DFT results

Ru₂Ir (Cmcm, orthorhombic), recoil-free γ-ray resonance absorption by iridium-193; r2SCAN meta-GGA; chemical isomer shift of Ir relative to iridium metal 0.92 mm/s
CsSnSe₃ (P-1, triclinic), hole carriers; HSE06 + SOC; Seebeck coefficient α for a doping density of 1e+18/cm³ at 900 K 764 μV K⁻¹; Seebeck coefficient α for a doping density of 1e+19/cm³ at 900 K 566 μV K⁻¹; Seebeck coefficient α for a doping density of 1e+20/cm³ at 900 K 368 μV K⁻¹; Seebeck coefficient α for a doping density of 1e+21/cm³ at 900 K 173 μV K⁻¹
LaAgGa (C2/m, monoclinic); r2SCAN meta-GGA; product of resistivity and electron mean free path along the least favourable axis 30.2 ×10⁻¹⁶ Ω m²
NbO2F (C2/c); r2SCAN meta-GGA; enthalpy of formation -3.03 eV atom⁻¹